{"compound": "BiMgK", "space_group": "No. 129", "method": "SCAN", "cell volume (Z = 2) [Å³]": 201.4}
{"compound": "Li2NiFe2O5", "space_group": "Cmcm", "method": "r2SCAN+U", "unit-cell volume (40 atoms) [Å³]": 356.8}
{"compound": "perite (BiPbO₂Cl)", "method": "RPBE", "unit cell volume (20 atoms) [Å³]": 437.6, "volume per atom [Å³]": 21.88}
{"compound": "Na₂Zn₃Se₄O₁₂", "space_group": "No. 15", "method": "r2SCAN0", "unit cell volume (84 atoms) [Å³]": 1179, "volume per atom [Å³]": 14.04}
{"compound": "Ca₃Li₂Br₈", "space_group": "No. 64", "method": "r2SCAN+rVV10", "cell volume [Å³]": 1553, "number of formula units Z": 4, "volume per atom [Å³]": 29.86}
{"compound": "AlFe₅V₄", "space_group": "No. 123", "method": "r²SCAN", "remark": "doubtful", "unit cell volume [Å³]": 119.9, "number of atoms in the cell": 10, "volume per atom [Å³]": 11.99}
{"compound": "AuTaHf", "space_group": "No. 129", "method": "LAK", "unit cell volume (6 atoms) [Å³]": 118.1, "volume per atom [Å³]": 19.68}
{"compound": "La3Ni", "space_group": "Pnma", "method": "r2SCAN0", "conventional cell volume (Z = 4) [Å³]": 514.2, "volume per atom [Å³]": 32.14}